Calculated properties

Task: estimate the r²SCAN and r²SCAN+rVV10 result for trigonal DyAl3Cl12 [No. 151] (remark: signs depend on the cell's orientation).
Answer: Pockels coefficient r41 0.27 pm/V and Pockels coefficient r22 0.18 pm/V

Task: estimate the r2SCAN result for Pd4Cu5Au [P4/mmm].
Answer: mean atomic volume 13.5 A^3/atom

Q: What does r2SCAN give for tetragonal Fe6AlGe [No. 123]?
A: The B0 is 163 GPa.

Q: What does r2SCAN give for tetragonal Sc2Cu2Ga [No. 127]?
A: The C11 is 153 GPa, the C12 is 65.8 GPa, the C13 is 82.5 GPa, the C33 is 119 GPa, the C44 is 62.7 GPa and the C66 is 45.1 GPa.